GdAg2Si2 (space group I4/mmm) / r2SCAN / nearest neighbours (Si–Si): 2.29 Å / nearest neighbours (Ag–Si): 2.59 Å / nearest neighbours (Gd–Si): 3.16 Å
Al7P6Sb (space group Cm), at a pressure of 2 GPa / r2SCAN / longest distance from Sb to its first shell of neighbours: 2.604 Å / change in volume: -2.238 %
TaMn4Mo5 (space group P4/mmm) / r2SCAN (remark: doubtful) / bulk modulus: 156 GPa
GaSi3C3N (space group Pm), (10-1) surface, ending in Ga over C / r2SCAN / work function: 5.29 eV
HfZr5N5 (space group C2/m) / r2SCAN with the coupling to phonons / Sommerfeld coefficient γ in r2SCAN: 17.90 mJ/(mol K²)
LiZr4S8 (space group F-43m) / r2SCAN / states at the Fermi level per eV per atom of its element (Zr 4d): 0.74 / states at the Fermi level per eV per atom of its element (S 3p): 0.061
Cs6ZnCoO5 (space group Cm) / r2SCAN+U+rVV10 / mean Bader basin volume (Cs): 33.9 Å³ / mean Bader basin volume (Zn): 15.2 Å³ / mean Bader basin volume (Co): 16.7 Å³ / mean Bader basin volume (O): 17.6 Å³
stannite CuZn2InS4 (space group I-42m) / r2SCAN + spin-orbit coupling (remark: The undoped crystal's own electrons and holes change the coefficient by 10 μV/K or more up to 10¹⁸ per cm³ at 900 K, and the second set's often at heavier doping and lower temperature too. Those values hang on the gap, and on giving electrons and holes the same relaxation time. r2SCAN usually makes a gap too narrow. HSE06 gives these bands a gap of 2.04 eV) / undoped Seebeck coefficient (900 K): -496 μV/K
Y2Rh2In3 (space group C2/m) / r2SCAN / absorption of a small sphere in water (400 to 700 nm): 17 μm²/μm³ / absorption of a small sphere in water (700 to 1350 nm): 7.0 μm²/μm³
VCr3S6 (space group R-3) / MACE-MPA-0 (machine-learned potential) (remark: not the ground state) / volume: 17.8 Å³/atom
RaAuF6 (space group P-1) / r2SCAN shifted to the HSE06 gap / theoretical onset above band gap: 0.05 eV / onset of direct absorption at 10 per μm: 2.66 eV / direct absorption at 589 nm: 0.00 per μm / efficiency of an ideal solar cell 0.5 μm thick by direct absorption: 4.3 %
BaCaGeS4 (space group P2_1/m) / r2SCAN+rVV10 (remark: has imaginary modes; without LO-TO splitting) / highest zone-center phonon: 431 cm-1
K5CoSeO2 (space group P4/mmm) / r2SCAN / lattice constant a: 5.295 Å / lattice constant c: 8.729 Å
BaRhGa2 (space group Pmmn) / r2SCAN / plasma frequency: 3.75 eV / rms Fermi velocity: 4.57 ×10⁵ m/s / resistivity times mean free path: 16.8 ×10⁻¹⁶ Ω m² / lowest plasma frequency: 2.07 eV / highest plasma frequency: 4.90 eV / resistivity times mean free path along best axis: 10.7 ×10⁻¹⁶ Ω m²
Mg3RuW4O16(211) surface (space group P-1) / r2SCAN+U / adsorption energy of CO on a metal or metalloid ion: -1.65 eV
Ba3In2O5F2 (space group I4/mmm), valence-band holes / r2SCAN + spin-orbit coupling / Seebeck coefficient at 300 K (doping 1e+18 per cm³): 570 μV/K / Seebeck coefficient at 300 K (doping 1e+19 per cm³): 371 μV/K / Seebeck coefficient at 300 K (doping 1e+20 per cm³): 174 μV/K / Seebeck coefficient at 300 K (doping 1e+21 per cm³): 28 μV/K
Y3AuSn3 (space group C2/m) / r2SCAN / formation energy: -0.83 eV/atom
PdCu3 (100) (Pm-3m)/TlCl (100) (Pm-3m) junction / r2SCAN+rVV10 / shortest distance across: 2.71 Å / interface dipole: 1.18 eV
Na4In3GaS8 (space group R-3m) / r2SCAN shifted to the HSE06 gap / refractive index at 589 nm (across c): 2.52 / refractive index at 589 nm (along c): 2.39
SrCu2Sb2 (space group C2/m) / r2SCAN / states at the Fermi level: 0.15 per eV per atom
TlHgCdCl5 (space group C2/c) / r2SCAN+rVV10 / volume: 28.0 Å³/atom
C12H15Cl3NO5P (space group P2_1) / r2SCAN+rVV10 / electron density of states mass: 15 m_e / effective density of conduction states at 300 K: 1.4e+21 per cm³ / distance to the next conduction band: 0.00 eV / hole mass: 29 m_e / hole density of states mass: 13 m_e / effective density of valence states at 300 K: 1.1e+21 per cm³
RhPO4 (space group Imma) / r2SCAN / nearest neighbours (P–O): 1.49 Å / nearest neighbours (Rh–O): 2.01 Å
Y2GeSi2 (space group Immm) / optB88-vdW / volume: 20.9 Å³/atom